crystal & symmetry & expt. & functional & result \\
\hline
perovskite potassium trifluorocobaltate(II) & - & shear modulus = 36.92 GPa (cubic perovskite, 298 K, Hill average of measured single-crystal elastic constants, ultrasonic pulse), Poisson's ratio = 0.297 (perovskite, 298 K, Hill average of measured single-crystal constants, ultrasonic pulse), density = 3.821 g/cm³ (cubic perovskite, 298 K, X-ray density), bulk modulus = 76.49 GPa (perovskite, 298 K, isothermal, ultrasonic pulse) & r2SCAN+U & shear modulus 39.5 GPa; Young's modulus E 102 GPa; Poisson ratio 0.29; calculated density 3.83 g/cm3; inverse volume compressibility 82.3 GPa; universal anisotropy factor A$_{U}$ 0.23 \\
KHfZr$_{2}$O$_{2}$N$_{2}$ & R3m, rhombohedral & - & r²SCAN & shear modulus 92 GPa; Young's modulus E 232 GPa \\
LiYMg$_{8}$ & P3m1, trigonal & - & r²SCAN & shear modulus 19 GPa; Young's modulus E 48 GPa \\
ordered Sr$_{2.5}$Ca$_{0.5}$AlO$_{4}$F & Fmm2, orthorhombic & - & r²SCAN & shear modulus 64 GPa; Young's modulus E 159 GPa \\
Sr$_{2}$LaBiO$_{6}$ & P2$_{1}$/c, monoclinic & - & r²SCAN & shear modulus 53 GPa; Young's modulus E 139 GPa \\
PdPtZn$_{3}$Sn$_{2}$ & P6$_{3}$/mmc, hexagonal & - & r²SCAN & shear modulus 39.0 GPa; Young's modulus E 105 GPa; Poisson ratio 0.35; calculated density 9.61 g/cm3; inverse volume compressibility 114 GPa; universal anisotropy factor A$_{U}$ 0.23 \\
Al$_{6}$O & P3m1, trigonal & - & r2SCAN+rVV10 & shear modulus 56 GPa; Young's modulus E 142 GPa \\
Mg3NiSi3 & C2/m & - & r²SCAN & shear modulus 39 GPa; Young's modulus E 101 GPa \\
SrSnTe$_{2}$ & P4/mmm, tetragonal & - & r2SCAN+rVV10 & shear modulus 22.8 GPa; Young's modulus E 57.8 GPa; Poisson ratio 0.27; calculated density 5.54 g/cm3; inverse volume compressibility 41.1 GPa; universal anisotropy factor A$_{U}$ 2.6 \\
SrCu$_{3}$Mn$_{4}$O$_{12}$ & Im$\bar{3}$, cubic & - & r2SCAN+U & shear modulus 129 GPa; Young's modulus E 322 GPa \\
NdAgOS & P4/nmm, tetragonal & - & r²SCAN & shear modulus 38 GPa; Young's modulus E 100 GPa \\
La$_{4}$Rh$_{2}$Ag$_{5}$ & P2/m, monoclinic & - & r²SCAN & shear modulus 18.8 GPa; Young's modulus E 51.3 GPa; Poisson ratio 0.37; calculated density 8.01 g/cm3; inverse volume compressibility 64.1 GPa; universal anisotropy factor A$_{U}$ 0.72 \\
InV$_{2}$O$_{4}$ & I4$_{1}$/amd, tetragonal & - & r2SCAN+U & shear modulus 45 GPa; Young's modulus E 126 GPa \\
iron trialuminide & P4$_{2}$/mnm, tetragonal & FeAl3 (C2/m): Young's modulus = 130 GPa & r²SCAN & shear modulus 82 GPa; Young's modulus E 201 GPa \\
SrMg2Zn3 & P6/mmm & - & r²SCAN & shear modulus 33 GPa; Young's modulus E 80 GPa \\
ZrZn2Al & P4/mmm & - & r²SCAN & shear modulus 77.5 GPa; Young's modulus E 188 GPa; Poisson ratio 0.21; calculated density 6.26 g/cm3; inverse volume compressibility 110 GPa; universal anisotropy factor A$_{U}$ 0.13 \\
SrI$_{2}$·H$_{2}$O & Pnma, orthorhombic & - & r²SCAN & shear modulus 8.8 GPa; Young's modulus E 21.9 GPa; Poisson ratio 0.25; calculated density 4.18 g/cm3; inverse volume compressibility 10.3 GPa; universal anisotropy factor A$_{U}$ 2.6 \\
Y$_{2}$In$_{3}$Sn & Pmm2, orthorhombic & - & r²SCAN & shear modulus 18.5 GPa; Young's modulus E 50.5 GPa; Poisson ratio 0.36; calculated density 6.96 g/cm3; inverse volume compressibility 61.7 GPa; universal anisotropy factor A$_{U}$ 6.9 \\
Y$_{4}$IrCu$_{3}$ & Pmm2, orthorhombic & - & r²SCAN & shear modulus 25.2 GPa; Young's modulus E 68.5 GPa; Poisson ratio 0.36; calculated density 7.12 g/cm3; inverse volume compressibility 79.7 GPa; universal anisotropy factor A$_{U}$ 0.32 \\
NiZn2Ga & P63/mmc & - & r²SCAN & shear modulus 58.9 GPa; Young's modulus E 152 GPa; Poisson ratio 0.29; calculated density 7.85 g/cm3; inverse volume compressibility 123 GPa; universal anisotropy factor A$_{U}$ 0.11 \\
TaNiB3 & Cmcm & - & r²SCAN & shear modulus 126 GPa; Young's modulus E 330 GPa; Poisson ratio 0.31; calculated density 10.3 g/cm3; inverse volume compressibility 293 GPa; universal anisotropy factor A$_{U}$ 2.1 \\
CrRu$_{3}$Al$_{2}$ & Cmmm, orthorhombic & - & r²SCAN & shear modulus 128 GPa; Young's modulus E 323 GPa; Poisson ratio 0.26; calculated density 8.64 g/cm3; inverse volume compressibility 229 GPa; universal anisotropy factor A$_{U}$ 0.05 \\
La$_{2}$PdCu$_{4}$Ga$_{3}$ & P$\bar{4}$m2, tetragonal & - & r²SCAN & shear modulus 19.3 GPa; Young's modulus E 54.4 GPa; Poisson ratio 0.41; calculated density 7.68 g/cm3; inverse volume compressibility 96.2 GPa \\
FrVBr$_{3}$ & P6$_{3}$/mmc, hexagonal & - & r2SCAN+U+rVV10 & shear modulus 10.5 GPa; Young's modulus E 26.6 GPa; Poisson ratio 0.27; calculated density 5.36 g/cm3; inverse volume compressibility 19.3 GPa; universal anisotropy factor A$_{U}$ 0.59 \\
CaY$_{3}$Se$_{4}$ & I4/mmm, tetragonal & - & r²SCAN & shear modulus 41.3 GPa; Young's modulus E 105 GPa; Poisson ratio 0.27; calculated density 5.34 g/cm3; inverse volume compressibility 76.1 GPa; universal anisotropy factor A$_{U}$ 1.9 \\
Zr$_{6}$RhSn$_{2}$ & P$\bar{6}$2m, hexagonal & - & r²SCAN & shear modulus 54.8 GPa; Young's modulus E 142 GPa; Poisson ratio 0.30; calculated density 7.47 g/cm3; inverse volume compressibility 117 GPa; universal anisotropy factor A$_{U}$ 0.42 \\
CrZrSbO$_{6}$ & P4$_{2}$nm, tetragonal & - & r2SCAN+U & shear modulus 104 GPa; Young's modulus E 269 GPa \\
RbYbO$_{2}$ & R$\bar{3}$m, rhombohedral & density = 7.4 g/cm³ & r²SCAN & shear modulus 54.3 GPa; Young's modulus E 136 GPa; Poisson ratio 0.25; calculated density 7.35 g/cm3; inverse volume compressibility 90.4 GPa; universal anisotropy factor A$_{U}$ 0.74 \\
barium arsenate chloride & P6$_{3}$/m, hexagonal & - & r²SCAN & shear modulus 29.7 GPa; Young's modulus E 76.5 GPa; Poisson ratio 0.29; calculated density 5.02 g/cm3; inverse volume compressibility 59.5 GPa; universal anisotropy factor A$_{U}$ 0.07 \\